When Sn2Pb3SrSe6 (space group #12) is calculated with r²SCAN+rVV10, the ΔEf is -0.9 eV per atom.

We ran DFT-PBEsol on Al2In2CaBaTe8 (space group #89) and found that its ΔEf is -0.8 eV per atom.

We ran r²SCAN+U+rVV10 on TiFrI3 (space group #12) and found that its ΔEf is -1.3 eV per atom.

We ran DFT (r2SCAN) on CdCu2SiS4 (space group #121) and found that its ΔEf is -0.6 eV per atom.

We ran PET-MAD-S 1.6 (machine-learned potential) on Nb2Ta2CN (space group #156) and found that its ΔEf is -0.8 eV per atom.

When WZr2HfN4 (space group #10) is calculated with PET-OMat-S (machine-learned potential), the ΔEf is -1.3 eV per atom.

When CuK2AsCl6 (space group #5) is calculated with r²SCAN+rVV10, the ΔEf is -1.4 eV per atom.

When Lu2AuZn (space group Fm-3m) is calculated with DFT (r2SCAN), the ΔEf is -0.6 eV per atom.

When SnPb6Te7 (space group #166) is calculated with hybrid DFT (HSE06), the ΔEf is -0.4 eV per atom.

We ran DFT (r2SCAN) on Au4Ag (space group #87) and found that its ΔEf is 0.0 eV per atom.

We ran DFT (r2SCAN) on Rb2P3N3 (space group Fmmm) and found that its ΔEf is 0.0 eV per atom.

We ran DFT (r2SCAN) on Li4MgN3H3 (space group Imm2) and found that its ΔEf is -0.7 eV per atom.

We ran DFT-PBEsol on CdZn2Bi2 (space group P-3m1) and found that its ΔEf is 0.1 eV per atom.

When SnGe2Br6 (space group #164) is calculated with r²SCAN+rVV10, the ΔEf is -0.6 eV per atom.

We ran SOGGA11 on GaAlLi2Se4 (space group #82) (remark: doubtful: it includes the strain energy of another functional's geometry) and found that its ΔEf is -0.9 eV per atom.

We ran r²SCAN+U on Fe4Nd2Ba2O11 (space group #65) and found that its ΔEf is -2.6 eV per atom.

When Cu8Co (space group #139) is calculated with DFT (LDA) (remark: doubtful: it includes the strain energy of another functional's geometry), the ΔEf is 0.1 eV per atom.

We ran r²SCAN+rVV10 on FrCl3 (space group #62) and found that its ΔEf is -1.3 eV per atom.

When SnTcBr6 (space group C2/m) is calculated with r²SCAN+rVV10, the ΔEf is -0.6 eV per atom.

When RaCuSi2O6 (space group I4/mmm) is calculated with DFT (r2SCAN), the ΔEf is -2.7 eV per atom.

When Sc2(SeO3)2(SeO4) (space group P21/c) is calculated with r²SCAN+rVV10, the ΔEf is -1.9 eV per atom.

We ran DFT (r2SCAN) on CrP (space group #194) and found that its ΔEf is -0.6 eV per atom. Measurements on CrP (Pnma) find a formation enthalpy of -106.7 kJ/mol (298 K).

When Al3Ir4Mg (space group #123) is calculated with DFT (r2SCAN), the ΔEf is -0.9 eV per atom.

We ran r²SCAN+U+rVV10 on NiAg2K2Cl6 (space group #12) and found that its ΔEf is -1.2 eV per atom.

We ran DFT-PBEsol on MgHfN2 (space group I41/amd) and found that its ΔEf is -1.6 eV per atom.

We ran DFT (LDA) on Al2CO (space group #122) (remark: doubtful: it includes the strain energy of another functional's geometry) and found that its ΔEf is -1.4 eV per atom.

We ran hybrid DFT (HSE06) on Ta2AgCu5 (space group P4/mmm) and found that its ΔEf is 0.2 eV per atom.

We ran DFT (r2SCAN) on In3MgBa (space group #119) and found that its ΔEf is -0.5 eV per atom.

We ran r²SCAN+rVV10 on ThTe2I2 (space group #12) and found that its ΔEf is -1.2 eV per atom.

When InPbCsBr6 (space group #149) is calculated with r²SCAN+rVV10, the ΔEf is -1.2 eV per atom.

We ran DFT (r2SCAN) on AlPd5 (space group #62) and found that its ΔEf is -0.5 eV per atom.

We ran DFT (r2SCAN) on GeTe2O6 (space group #14) and found that its ΔEf is -1.3 eV per atom.